Computed values

Crystal & Symmetry & System & Functional & Remark & Result \\
\hline
Cd$_{2}$CoF$_{6}$ & P4$_{2}$/mnm & - & HSE06 & - & calculated VBM–CBM gap 3.40 eV \\
K$_{4}$MnBr$_{6}$ & R$\bar{3}$c & - & r²SCAN+U+rVV10 & - & averaged K self-IFC 29 N/m; averaged Mn self-IFC 69 N/m; averaged Br self-IFC 43 N/m \\
TiGe2O6 & C2/c & V on Ti's site & r²SCAN with HSE06 band edges & further charges may be stable & charge-state transition level (0/1+) referenced to the VBM 2.71 eV; charge-state transition level (0/1+) under the CBM 2.42 eV; charge-state transition level (1-/0) referenced to the VBM 3.64 eV; charge-state transition level (1-/0) under the CBM 1.49 eV \\
CaCoRuGe$_{2}$ & I$\bar{4}$m2 & - & r2SCAN & - & compression modulus 104 GPa \\
Ba2NI & R-3m & - & SG4 & - & calculated smallest direct gap 0.956 eV \\
Sc$_{2}$HfGe$_{2}$ & P4/mbm & (100) surface, d$_{slab}$ = 14.2 Å & PET-OMAD-S (machine-learned potential) & - & γ$_{surf}$ 1.83 J/m^2 \\
Ti$_{2}$TlC MAX phase & - & hole carriers & r²SCAN+SOC & The undoped crystal's own electrons and holes change the coefficient by 10 μV/K or more up to 10²¹ per cm³ at 300 K, up to 10²¹ at 600 K and up to 10²¹ at 900 K, and the second set's often at heavier doping and lower temperature too. Those values hang on the overlap, and on giving electrons and holes the same relaxation time. r2SCAN can close a real gap. HSE06 gives these bands no gap & thermoelectric power (TEP) at 600 K with doping of 1e+18 per cubic centimetre 21 μV K⁻¹; thermoelectric power (TEP) at 600 K with doping of 1e+19 per cubic centimetre 21 μV K⁻¹; thermoelectric power (TEP) at 600 K with doping of 1e+20 per cubic centimetre 21 μV K⁻¹; thermoelectric power (TEP) at 600 K with doping of 1e+21 per cubic centimetre 21 μV K⁻¹ \\
KPdPSe$_{4}$ & I4/mcm & - & HSE06 & - & calculated VBM–CBM gap 2.01 eV \\
TaPd5 & C2/m & - & r2SCAN & - & formation enthalpy -0.33 eV/atom \\
AsPO$_{2}$F$_{6}$ & P$\bar{1}$ & - & rVV10 & - & VRH shear modulus G 7.54 GPa; Young's modulus (Voigt–Reuss–Hill average) 19.39 GPa; isotropic Poisson ratio (VRH) 0.285 \\
CuSiF$_{6}$ & P$\bar{1}$ & neutral fluorine self-interstitial, 32-site supercell, all Δμ = 0 relative to the elemental phases & HSE06 & doubtful: it includes the strain energy of another functional's geometry & formation energy E$_{f}$ 2.63 eV \\
CdAsO$_{2}$F & P2$_{1}$/m & - & r2SCAN & - & m$_{h}$* (∥ b) 0.97 m_0; hole effective mass along a 1.1 m_0; hole effective mass perpendicular to the ab plane 11 m_0 \\
Mn$_{3}$CrO$_{6}$ & P1 & - & r²SCAN+U & - & average spin moment per Cr atom including induced moments 3 μB \\
Dy$_{2}$GeAt$_{2}$ & R$\bar{3}$m & - & r²SCAN+rVV10 & 4f levels left out & energy above the ground-state hull 0.0 meV/atom; density 8.11 g/cm^3; energy of formation including the spin-orbit interaction -1.200 eV/atom \\
non-crystalline Hf$_{0.46}$Al$_{0.29}$Sc$_{0.13}$Si$_{0.12}$O$_{1.79}$ & - & - & r²SCAN+rVV10 & a learned potential made the glass & density 6.313 g/cm^3; Young's modulus of elasticity 141.190 GPa; ⟨CN_cation⟩ 5.507; average bond length 1.993 Å; ΔE$_{form}$ -3.495 eV/atom \\
Y$_{5}$GaSi$_{2}$ & I4/mcm & - & r2SCAN & - & mean Bader effective charge Q$_{B}$ of Y 1.38 e; mean Bader effective charge Q$_{B}$ of Ga -2.58 e; mean Bader effective charge Q$_{B}$ of Si -2.12 e \\
AgRh$_{2}$F$_{12}$ & P$\bar{1}$ & - & r²SCAN+rVV10 & - & stiffness coefficient c$_{24}$ 1.0 GPa; stiffness coefficient c$_{25}$ -0.5 GPa; stiffness coefficient c$_{26}$ -3.9 GPa; stiffness coefficient c$_{34}$ 4.3 GPa; stiffness coefficient c$_{35}$ 4.0 GPa; stiffness coefficient c$_{36}$ -3.5 GPa \\
LaRh$_{6}$GeSi$_{3}$ & P$\bar{6}$m2 & - & r2SCAN & - & minimum rhodium–germanium bond distance d$_{min}$ 2.46 Å; minimum rhodium–silicon bond distance d$_{min}$ 2.46 Å; minimum lanthanum–rhodium bond distance d$_{min}$ 3.08 Å \\
Ba$_{2}$Au$_{4}$Ge$_{3}$Sb & P$\bar{4}$m2 & - & r2SCAN & - & minimum gold–germanium bond distance d$_{min}$ 2.60 Å; minimum gold–antimony bond distance d$_{min}$ 2.79 Å; minimum barium–gold bond distance d$_{min}$ 3.51 Å \\
Au$_{4}$SnSb & P4/mmm & - & r2SCAN & - & formation enthalpy 0.03 eV/atom \\
T2-phase Ta$_{5}$GeB$_{2}$ & - & - & r2SCAN & - & relative change in cell parameter a (%) for a relative volume change of 1% 0.32; relative change in cell parameter c (%) for a relative volume change of 1% 0.36 \\
FeCo2Ga4 & I4/mmm & - & SevenNet-l3i5 (machine-learned potential) & - & highest Γ-point phonon frequency of the simulation cell 291.4 cm-1 \\
CrCoAl$_{5}$ & P4/mmm & - & r2SCAN & - & Cr 3d PDOS per atom integrated over occupied states 5.2; E$_{F}$-referenced center of mass of the occupied Cr 3d partial DOS -2.12 eV; Co 3d PDOS per atom integrated over occupied states 8.2; E$_{F}$-referenced center of mass of the occupied Co 3d partial DOS -1.95 eV; Al 3p PDOS per atom integrated over occupied states 2.2; E$_{F}$-referenced center of mass of the occupied Al 3p partial DOS -3.99 eV \\
ScRuSn & I4/mmm & 119Sn Mössbauer spectrum & r2SCAN & - & Sn Mössbauer isomer shift with respect to CaSnO$_{3}$ or SnO$_{2}$ 1.75 mm/s; tin quadrupole splitting Δ 0.12 mm/s; EFG tensor eigenvalue V$_{zz}$ for Sn -1.49 ×10²¹ V/m²; EFG asymmetry parameter η at the Sn site 0.00 \\
MnScThO$_{5}$ & P$\bar{1}$ & - & r²SCAN+U & - & atomic volume 12.3 A^3/atom \\
Cd6S5Se & R3 & neutral S vacancy (site 3 of 3), 24-atom cell, from the pure elements & r²SCAN+D3(BJ)-ATM & - & formation energy E$_{f}$ 3.27 eV \\
Hf$_{2}$CuAuGa$_{2}$ & P3m1 & - & r2SCAN & - & imaginary dielectric function ε$_{2}$ (interband only) at 3 eV 14; imaginary dielectric function ε$_{2}$ (interband only) at 5 eV 11 \\
InP(110) grown on Dy$_{2}$O$_{3}$(110) & - & - & r²SCAN+rVV10 with HSE06 band edges & 4f levels left out & hole barrier from InP into Dy$_{2}$O$_{3}$ 1.89 eV; electron barrier from Dy$_{2}$O$_{3}$ into InP -2.22 eV \\
amorphous In35Sn33Zn32 oxide & - & - & r²SCAN+rVV10 & a learned potential made the glass & density 6.463 g/cm^3; Young's modulus of elasticity 110.777 GPa; ⟨CN_cation⟩ 5.279; average bond length 2.077 Å; ΔE$_{form}$ -1.714 eV/atom \\
CuSeO$_{3}$ & P$\bar{1}$ & (010) surface, O termination above O and Cu & r2SCAN & - & site-projected magnetic moment of the outermost Cu atoms 0.64 μB \\
La$_{2}$N$_{2}$S & C2/c & temperature: 600 K & r2SCAN & - & lattice contribution to the thermal conductivity 1.7 W/(m K); κ$_{lat}$ without phonon-isotope scattering 1.7 W/(m K); lattice thermal conductivity at a crystallite size of 100 nm 1.4 W/(m K); lattice component of thermal diffusivity 0.85 mm²/s; heat capacity at constant volume (C$_{v}$) 2.05 MJ/(m³ K); heat-capacity-weighted anharmonic linewidth-to-frequency ratio in percent 5.5 \\
BaNd2Mn2O7 & I4/mmm & - & HSE06 & 4f moments left out & maximum absolute local magnetic moment on Mn (atomic-sphere integration) 3.47 μB \\